Calculated properties

crystal & symmetry & theory & remark & magnetic moment [μB per formula unit] \\
\hline
DyGa$_6$Sc & Fm$\bar{3}$m & BEEF-vdW & 4f moments left out & 0.00 \\
CaHMnP & P6$_3$mc & DFT-r2SCAN & not the ground state; doubtful: it relaxed to a cell whose proportions differ from the given one's by over 8% & 4.98 \\
FeLa$_2$O$_6$Ti & Fm$\bar{3}$m & PBEsol+U & another spin order may be lower & 4.01 \\
CuSScTe & P3m1 & r2SCAN+rVV10 & - & 0.00 \\
F$_4$LiMn & I4$_1$/amd & DFT-PBE & not the ground state & 4.00 \\
FeS & P-6m2 & MS1 & not the ground state & 3.79 \\
HoIn$_2$ & Cmmm & DFT-r2SCAN & 4f moments left out & 0.00 \\
InSn2I5 & I4/mcm & DFT-r2SCAN & - & 0.00 \\
LiN$_2$Pa & I4$_1$/amd & DFT-r2SCAN & - & 0.00 \\
Cl$_2$Li$_4$O & I4/mmm & DFT-r2SCAN & - & 0.00 \\
Cl$_2$La$_2$Sn & P$\bar{3}$m1 & DFT-PBE & - & 0.00 \\
Ba$_2$Cr$_2$Cu$_2$S$_5$Te & Pm & SCAN+rVV10 & another spin order may be lower & 6.0 \\
Gd$_5$O$_9$Rb$_3$ & P3m1 & DFT-r2SCAN & - & 0.00 \\
B$_2$O$_8$Sb$_2$Th & R$\bar{3}$m & r2SCAN+rVV10 & - & 0.00 \\
GaHfNi$_2$ & Fm$\bar{3}$m & vdW-DF-cx & - & 0.00 \\
Cd$_2$S$_8$Sn$_3$ & R$\bar{3}$m & HSE06+D3 & - & 0.00 \\
Fe$_2$NiPt & Pmmm & LAK & - & 7.04 \\
AuNi$_5$ & P4/mmm & DFT (LDA) & another spin order may be lower & 2.60 \\
europium hydride chloride & P4/nmm & PBEsol+SOC & - & 6.96 \\
GeSiO4 & I-4 & DFT-r2SCAN & - & 0.00 \\
CoF$_6$Ga & R$\bar{3}$ & DFT-PBEsol & another spin order may be lower & 4.0 \\
LiNbO3-type zinc metatitanate & - & r2SCAN+rVV10 & - & 0.00 \\
C$_4$Nb$_3$W & Pm$\bar{3}$m & DFT-r2SCAN & - & 0.00 \\
La7Co2Ag & P4/mbm & DFT-PBE & - & 0.00 \\
orthorhombic tungsten dioxide & - & r2SCAN+U & - & 0.00 \\
Cr$_2$Cu$_2$S$_6$Sb & C2/m & M05-2X & another spin order may be lower & 5.00 \\
GeO$_6$TeZn & P4$_2$nm & DFT-r2SCAN & - & 0.00 \\
KCuZnTe2 & I-4m2 & r2SCANh & - & 0.00 \\
FeI$_4$Rb$_2$ & P2$_1$ & r2SCAN+rVV10 & - & 0.00 \\
B$_2$CoNi & I4$_1$md & DFT-PBE & - & 0.00 \\
Co$_5$Pd$_2$ & C2/m & DFT (LDA) & another spin order may be lower & 8.97 \\
BGa$_7$Ni$_{21}$ & R$\bar{3}$ & DFT-r2SCAN & - & 4.08 \\